Simulation summary

Q: What does r2SCAN give for Y2ScCu [P4mm]?
A: The free-carrier plasma frequency is 2.91 eV, the vF,rms is 3.03 ×10⁵ m/s, the ρ·λ is 18.7 ×10⁻¹⁶ Ω m², the smallest principal plasma frequency is 1.84 eV, the maximum plasma energy ħω_p is 3.32 eV and the ρλ product along the best axis is 14.7 ×10⁻¹⁶ Ω m².

Q: What does r²SCAN+rVV10 give for FeMo2Te4 [P1, No. 1]?
A: The free-carrier plasma frequency is 0.71 eV, the vF,rms is 1.95 ×10⁵ m/s, the ρ·λ is 207 ×10⁻¹⁶ Ω m², the smallest principal plasma frequency is 0.61 eV, the maximum plasma energy ħω_p is 0.85 eV and the ρλ product along the best axis is 158 ×10⁻¹⁶ Ω m².

Task: estimate the r2SCAN result for Sc6MoBi2 [P-62m, No. 189].
Answer: free-carrier plasma frequency 1.04 eV, vF,rms 1.75 ×10⁵ m/s, ρ·λ 85.6 ×10⁻¹⁶ Ω m², smallest principal plasma frequency 0.78 eV, maximum plasma energy ħω_p 1.15 eV and ρλ product along the best axis 70.6 ×10⁻¹⁶ Ω m²

Q: What does r2SCAN give for CaMg4Ag2 [P42/mnm, No. 136]?
A: The free-carrier plasma frequency is 5.50 eV, the vF,rms is 8.32 ×10⁵ m/s, the ρ·λ is 14.2 ×10⁻¹⁶ Ω m², the smallest principal plasma frequency is 5.30 eV, the maximum plasma energy ħω_p is 5.87 eV and the ρλ product along the best axis is 12.5 ×10⁻¹⁶ Ω m².

Q: What does r2SCAN give for KYB12 [Fm-3m, No. 225]?
A: The free-carrier plasma frequency is 1.60 eV, the vF,rms is 4.58 ×10⁵ m/s and the ρ·λ is 93.2 ×10⁻¹⁶ Ω m².

Task: estimate the r2SCAN result for eta-Fe5Si3.
Answer: free-carrier plasma frequency 1.61 eV, vF,rms 1.46 ×10⁵ m/s, ρ·λ 30.4 ×10⁻¹⁶ Ω m², smallest principal plasma frequency 1.33 eV, maximum plasma energy ħω_p 2.07 eV and ρλ product along the best axis 20.1 ×10⁻¹⁶ Ω m²

Q: What does r2SCAN give for Mg4Co7As6 [Im-3m]?
A: The free-carrier plasma frequency is 1.96 eV, the vF,rms is 2.80 ×10⁵ m/s, the ρ·λ is 37.9 ×10⁻¹⁶ Ω m² and the degree of transport spin polarisation is -4 %.

Task: estimate the r2SCAN result for HfNiCuAl [P63mc].
Answer: free-carrier plasma frequency 3.30 eV, vF,rms 3.05 ×10⁵ m/s, ρ·λ 15.8 ×10⁻¹⁶ Ω m², smallest principal plasma frequency 2.34 eV, maximum plasma energy ħω_p 3.69 eV and ρλ product along the best axis 13.6 ×10⁻¹⁶ Ω m²

Task: estimate the r2SCAN result for HoVB4 [Pbam, No. 55].
Answer: free-carrier plasma frequency 1.84 eV, vF,rms 2.84 ×10⁵ m/s, ρ·λ 44.8 ×10⁻¹⁶ Ω m², smallest principal plasma frequency 1.45 eV, maximum plasma energy ħω_p 2.26 eV and ρλ product along the best axis 33.4 ×10⁻¹⁶ Ω m²

Q: What does r²SCAN+rVV10 give for InCr2V2Te8 [Imm2, No. 44]?
A: The free-carrier plasma frequency is 0.44 eV, the vF,rms is 1.25 ×10⁵ m/s, the ρ·λ is 357 ×10⁻¹⁶ Ω m², the smallest principal plasma frequency is 0.38 eV, the maximum plasma energy ħω_p is 0.52 eV and the ρλ product along the best axis is 242 ×10⁻¹⁶ Ω m².

Task: estimate the r2SCAN result for Mg6Pd7Al16 [Fm-3m].
Answer: free-carrier plasma frequency 3.25 eV, vF,rms 4.42 ×10⁵ m/s and ρ·λ 22.7 ×10⁻¹⁶ Ω m²

Q: What does r2SCAN give for Ag2InGa [R-3m, No. 166]?
A: The free-carrier plasma frequency is 8.83 eV, the vF,rms is 12.9 ×10⁵ m/s, the ρ·λ is 8.38 ×10⁻¹⁶ Ω m², the smallest principal plasma frequency is 7.58 eV, the maximum plasma energy ħω_p is 9.39 eV and the ρλ product along the best axis is 7.39 ×10⁻¹⁶ Ω m².

Q: What does r2SCAN give for Pd2Au6Bi [C2/m, No. 12]?
A: The free-carrier plasma frequency is 5.03 eV, the vF,rms is 7.37 ×10⁵ m/s, the ρ·λ is 15.1 ×10⁻¹⁶ Ω m², the smallest principal plasma frequency is 4.23 eV, the maximum plasma energy ħω_p is 5.61 eV and the ρλ product along the best axis is 12.5 ×10⁻¹⁶ Ω m².

Q: What does r2SCAN give for Ce5AmN6 [C2/m]?
A: The free-carrier plasma frequency is 1.39 eV, the vF,rms is 1.23 ×10⁵ m/s, the ρ·λ is 34.9 ×10⁻¹⁶ Ω m², the smallest principal plasma frequency is 0.93 eV, the maximum plasma energy ħω_p is 1.58 eV and the ρλ product along the best axis is 27.6 ×10⁻¹⁶ Ω m².

Task: estimate the r2SCAN result for Y8Pt [P-62m].
Answer: free-carrier plasma frequency 1.67 eV, vF,rms 1.91 ×10⁵ m/s, ρ·λ 36.9 ×10⁻¹⁶ Ω m², smallest principal plasma frequency 1.24 eV, maximum plasma energy ħω_p 2.31 eV and ρλ product along the best axis 19.2 ×10⁻¹⁶ Ω m²

Q: What does r2SCAN give for Sc4V2In3N3 [C2/c]?
A: The free-carrier plasma frequency is 2.72 eV, the vF,rms is 3.62 ×10⁵ m/s, the ρ·λ is 30.9 ×10⁻¹⁶ Ω m², the smallest principal plasma frequency is 0.40 eV, the maximum plasma energy ħω_p is 3.35 eV and the ρλ product along the best axis is 20.8 ×10⁻¹⁶ Ω m².